Simulation summary

1. Li2TlPdBr6 (space group P-1): r2SCAN+rVV10 electron effective mass at 23° from the b axis 0.91 m₀, conduction-band effective mass at 29° from the c axis 1.6 m₀, CB effective mass me* at 28° from the a* direction 7.9 m₀